Computed values

When the cesium copper selenide CsCu3Se2 in P-3m1 (element: Cu) is calculated with PBEsol, harmonic, the ratio of upper to lower edge frequency of the lowest phonon band gap (PBEsol, 1 if no gap) is 1.05, the PBEsol zero-point energy is 23.4 meV/atom, the S_vib (298 K, PBEsol) is 267.0 J/(mol K), the constant-volume heat capacity at 298 K (PBEsol, harmonic approximation) is 143.4 J/(mol K), the PBEsol copper phonon band center is 134 cm-1 and the PBEsol rms displacement of Cu along one axis at 298 K is 0.169 Å.

We ran PBEsol, harmonic on BaO in P63/mmc and found that its ratio of upper to lower edge frequency of the lowest phonon band gap (PBEsol, 1 if no gap) is 1, its PBEsol zero-point energy is 32.1 meV/atom, its S_vib (298 K, PBEsol) is 70.2 J/(mol K) and its constant-volume heat capacity at 298 K (PBEsol, harmonic approximation) is 46.4 J/(mol K). In the lab, BaO (Fm-3m) shows a standard entropy of 70.4 J/(mol K) (298 K). In the lab, BaO (rock salt, Fm-3m) shows a heat capacity of 47.28 J/(mol K) (298 K).

We ran PBEsol, harmonic on the holmium silver silicide HoAg2Si2 in I4/mmm and found that its ratio of upper to lower edge frequency of the lowest phonon band gap (PBEsol, 1 if no gap) is 1.46, its PBEsol zero-point energy is 33.8 meV/atom, its S_vib (298 K, PBEsol) is 170.0 J/(mol K) and its constant-volume heat capacity at 298 K (PBEsol, harmonic approximation) is 115.0 J/(mol K).

When KMgAlP2 in I-4m2 (element: K) is calculated with PBEsol, harmonic, the ratio of upper to lower edge frequency of the lowest phonon band gap (PBEsol, 1 if no gap) is 1, the PBEsol zero-point energy is 41.3 meV/atom, the S_vib (298 K, PBEsol) is 145.0 J/(mol K), the PBEsol potassium phonon band center is 83 cm-1, the PBEsol ⟨F⟩ of K is 17 N/m and the PBEsol rms displacement of K along one axis at 0 K is 0.0742 Å.

We ran PBEsol, harmonic on the potassium cadmium phosphide KCdP in P-6m2 (element: K) and found that its ratio of upper to lower edge frequency of the lowest phonon band gap (PBEsol, 1 if no gap) is 1.77, its PBEsol zero-point energy is 25.9 meV/atom, its S_vib (298 K, PBEsol) is 121.2 J/(mol K), its PBEsol potassium phonon band center is 100 cm-1, its PBEsol ⟨F⟩ of K is 24 N/m and its PBEsol rms displacement of K along one axis at 0 K is 0.068 Å.

When half-Heusler LiZnSb (element: Sb) is calculated with PBEsol, harmonic, the ratio of upper to lower edge frequency of the lowest phonon band gap (PBEsol, 1 if no gap) is 1.3, the PBEsol zero-point energy is 31.6 meV/atom, the S_vib (298 K, PBEsol) is 102.0 J/(mol K), the PBEsol antimony phonon band center is 116 cm-1, the PBEsol ⟨F⟩ of Sb is 113 N/m and the PBEsol rms displacement of Sb along one axis at 0 K is 0.0383 Å.

When the La-Rh-In compound LaRhIn5 in P4/mmm (element: In) is calculated with PBEsol, harmonic, the ratio of upper to lower edge frequency of the lowest phonon band gap (PBEsol, 1 if no gap) is 1, the PBEsol zero-point energy is 20.8 meV/atom, the S_vib (298 K, PBEsol) is 298.2 J/(mol K), the constant-volume heat capacity at 298 K (PBEsol, harmonic approximation) is 170.1 J/(mol K), the PBEsol indium phonon band center is 104 cm-1 and the PBEsol rms displacement of In along one axis at 298 K is 0.099 Å.

When the Pr-Cd compound PrCd3 in Fm-3m is calculated with PBEsol, harmonic, the ratio of upper to lower edge frequency of the lowest phonon band gap (PBEsol, 1 if no gap) is 1, the PBEsol zero-point energy is 17.3 meV/atom and the S_vib (298 K, PBEsol) is 190.4 J/(mol K).

We ran PBEsol, harmonic on the scandium ruthenium antimonide ScRu2Sb in Fm-3m (element: Sb) and found that its ratio of upper to lower edge frequency of the lowest phonon band gap (PBEsol, 1 if no gap) is 1.21, its PBEsol zero-point energy is 35.7 meV/atom, its S_vib (298 K, PBEsol) is 116.0 J/(mol K), its constant-volume heat capacity at 298 K (PBEsol, harmonic approximation) is 92.4 J/(mol K), its PBEsol antimony phonon band center is 162 cm-1 and its PBEsol rms displacement of Sb along one axis at 298 K is 0.057 Å.

We ran PBEsol, harmonic on Cu2N2IBr in Pmn2_1 and found that its ratio of upper to lower edge frequency of the lowest phonon band gap (PBEsol, 1 if no gap) is 1.14, its PBEsol zero-point energy is 49.6 meV/atom and its S_vib (298 K, PBEsol) is 222.6 J/(mol K).

We ran PBEsol, harmonic on ArNi2F6 in Fd-3m and found that its ratio of upper to lower edge frequency of the lowest phonon band gap (PBEsol, 1 if no gap) is 1, its PBEsol zero-point energy is 50.4 meV/atom, its S_vib (298 K, PBEsol) is 225.0 J/(mol K) and its constant-volume heat capacity at 298 K (PBEsol, harmonic approximation) is 189.9 J/(mol K).

When MgFeSiO4 in Imma (element: Si) is calculated with PBEsol, harmonic, the ratio of upper to lower edge frequency of the lowest phonon band gap (PBEsol, 1 if no gap) is 1.35, the PBEsol zero-point energy is 78.0 meV/atom, the S_vib (298 K, PBEsol) is 106.4 J/(mol K), the constant-volume heat capacity at 298 K (PBEsol, harmonic approximation) is 123.9 J/(mol K), the PBEsol silicon phonon band center is 539 cm-1 and the PBEsol rms displacement of Si along one axis at 298 K is 0.058 Å.

When the zirconium germanide Zr3Ge2 in P4/mbm (element: Ge) is calculated with PBEsol, harmonic, the ratio of upper to lower edge frequency of the lowest phonon band gap (PBEsol, 1 if no gap) is 1, the PBEsol zero-point energy is 32.7 meV/atom, the S_vib (298 K, PBEsol) is 155.0 J/(mol K), the PBEsol germanium phonon band center is 187 cm-1, the PBEsol ⟨F⟩ of Ge is 161 N/m and the PBEsol rms displacement of Ge along one axis at 0 K is 0.0371 Å.

We ran PBEsol, harmonic on the potassium tantalum sulfide KTaS3 in Cc (element: K) and found that its ratio of upper to lower edge frequency of the lowest phonon band gap (PBEsol, 1 if no gap) is 1.04, its PBEsol zero-point energy is 33.7 meV/atom, its S_vib (298 K, PBEsol) is 185.5 J/(mol K), its PBEsol potassium phonon band center is 82 cm-1, its PBEsol ⟨F⟩ of K is 17 N/m and its PBEsol rms displacement of K along one axis at 0 K is 0.0776 Å.

When SrCo2Al9 in P6/mmm (element: Al) is calculated with PBEsol, harmonic, the ratio of upper to lower edge frequency of the lowest phonon band gap (PBEsol, 1 if no gap) is 1.3, the PBEsol zero-point energy is 45.0 meV/atom, the S_vib (298 K, PBEsol) is 302 J/(mol K), the PBEsol aluminum phonon band center is 261 cm-1, the PBEsol ⟨F⟩ of Al is 122 N/m and the PBEsol rms displacement of Al along one axis at 0 K is 0.0528 Å.

When the barium copper thorium telluride BaCu2ThTe4 in C2/m (element: Cu) is calculated with PBEsol, harmonic, the ratio of upper to lower edge frequency of the lowest phonon band gap (PBEsol, 1 if no gap) is 1, the PBEsol zero-point energy is 18.3 meV/atom, the S_vib (298 K, PBEsol) is 375.2 J/(mol K), the PBEsol copper phonon band center is 106 cm-1, the PBEsol ⟨F⟩ of Cu is 50 N/m and the PBEsol rms displacement of Cu along one axis at 0 K is 0.0583 Å.